Calculated properties

G0W0@r²SCAN gives rhombohedral FeVF$_6$ (#148) (start: r²SCAN) a CBM exchange splitting ΔE$_{ex}$ (G₀W₀/r²SCAN) of 1.63 eV and an exchange splitting of the valence band maximum from G₀W₀ on top of r²SCAN of 2.74 eV.
G0W0@r²SCAN predicts that MnVO$_3$-I (start: r²SCAN) has a CBM exchange splitting ΔE$_{ex}$ (G₀W₀/r²SCAN) of 0.00 eV and an exchange splitting of the valence band maximum from G₀W₀ on top of r²SCAN of 0.00 eV.
G0W0@r²SCAN predicts that monoclinic LaCu$_2$O$_4$ (#15) (start: r²SCAN) has a CBM exchange splitting ΔE$_{ex}$ (G₀W₀/r²SCAN) of 0.00 eV and an exchange splitting of the valence band maximum from G₀W₀ on top of r²SCAN of 0.00 eV.